Calculated properties

## Rb2KBP2 (space group C2/c)
r2SCAN+rVV10 results
shortest B–P bond length: 1.77 Å
shortest Rb–B bond length: 3.17 Å
shortest K–B bond length: 3.34 Å

## BaSbO2F (space group Cmcm, orthorhombic), point defect V_F
r2SCAN with HSE06 band edges results
remark: further charges may be stable
zero-phonon energy for hole capture at a centre of charge 0: 2.89 eV
lattice reorganization energy λ (h⁺ capture, initial q = 0): 0.65 eV
mean phonon energy ħω for hole capture at q = 0: 47 meV
lower-bound estimate of the Huang–Rhys parameter S for hole trapping in charge state 0: 13.7
classical barrier for nonradiative hole capture in charge state 0: 1.94 eV
peak emission energy Eem for hole capture at charge 0 (if radiative): 2.24 eV

## Y2MoO6(010)/MgI2(0001) interface
r2SCAN+rVV10 results
work of separation: 0.25 J m-2
minimum interfacial distance: 3.24 Å
interface dipole barrier: 0.31 eV

## VAu (space group P4/nmm, tetragonal), at 4 GPa
DFT-PBEsol results
average volume per atom: 14.7 Å3/atom

## cubic perovskite RbCoF3, at 300 K
r2SCAN+U results
cutoff frequency for 50% of the phonon heat transport: 87 cm-1
cutoff frequency for 90% of the phonon heat transport: 280 cm-1

## Ti3SiO8 (space group P2/m, monoclinic), neutral point defect Ti_Si, 48-atom cell, from the pure elements
DFT-PBEsol results
ΔEf: -1.21 eV

## Sc5O6 (space group C2/m, monoclinic)
DFT-r2SCAN results
bare conduction-electron plasma energy Ep: 4.60 eV
unscreened plasma energy (minimum over polarisation directions): 4.08 eV
lowest plasmon frequency: 2.93 eV
transparency bandwidth above the plasmon resonance: 2.54 eV
localized surface plasmon resonance quality factor −ε1/ε2 at 633 nm: 2.4
solar absorptance αs (opaque): 32 %

## SnSiO4 (space group F-43m)
MACE-MPA-0 (machine-learned potential) results
average volume per atom: 22.9 Å3/atom

## Gd3Sn7 (space group Cmmm)
DFT-HSE06 results
net magnetic moment μ: 2.13 μ_B/atom

## Hf3O3N2 (space group Cm, monoclinic), point defect Al_Hf, site 2a at 0.73 0 0.88
r2SCAN with HSE06 band edges results
emission linewidth at 300 K for electron capture by the 0 charge state: 0.64 eV

## ordered Cd0.75Zn0.25O (space group P-43m, cubic), +0.5% biaxial strain in the (110) plane
DFT-PBEsol results
min. optical phonon freq. at Γ (imag. as negative): 72.95 cm-1

## Ti8Sn (space group I4/mmm, tetragonal)
DFT-r2SCAN results
net magnetic moment μ: 0.00 μ_B/atom